Simulation summary

La3Si2 (space group P4/mbm) was studied in AM05, where its total spin moment per formula unit equals 0.00 μB.

Ac2MnPuS6 (space group R-3) was studied in DFT-r2SCAN, where its total spin moment per formula unit equals 9.0 μB.

Within DFT-r2SCAN, kappa-phase FeMo4Zr9 is found to have a total spin moment per formula unit of 1.11 μB.

Pt3Fe3V2 (space group Pmmm) was studied in DFT-PBEsol (remark: doubtful), where its total spin moment per formula unit equals 3.67 μB.

Within vdW-DF-cx, AuTlSe (space group Cmcm) is found to have a total spin moment per formula unit of 0.00 μB.

ScAl3O6 (space group R3) was studied in DFT-r2SCAN, where its total spin moment per formula unit equals 0.00 μB.

Within DFT-PBEsol, RhNb5Ta6 (space group Immm) is found to have a total spin moment per formula unit of 0.00 μB.

CuGa5O8 (space group F-43m) was studied in DFT (LDA), where its total spin moment per formula unit equals 0.12 μB.

U2Pt2Sn (space group P4/mbm) was studied in DFT (LDA) (remark: other calculations of this phase find no net moment), where its total spin moment per formula unit equals 3.30 μB.

Zr2Nb2Rh (space group I4/mmm) was studied in DFT-r2SCAN, where its total spin moment per formula unit equals 0.00 μB.

Bi2Se3O10 (space group C2/c) was studied in r²SCAN+rVV10, where its total spin moment per formula unit equals 0.00 μB.

SnRuSr2O6 (space group Fm-3m) was studied in DFT-r2SCAN (remark: other calculations of this phase find no net moment), where its total spin moment per formula unit equals 2.00 μB.

MoBaSe4 (space group P4/nbm) was studied in DFT-r2SCAN, where its total spin moment per formula unit equals 0.00 μB.

Within DFT-PBE, PdCo (space group Fd-3m) (remark: another spin order may be lower) is found to have a total spin moment per formula unit of 2.15 μB.

ZrGaSi2 (space group Cmmm) was studied in DFT-r2SCAN, where its total spin moment per formula unit equals 0.00 μB.

β-tungsten oxide (W10O29) was studied in r²SCAN+U, where its total spin moment per formula unit equals 0.24 μB.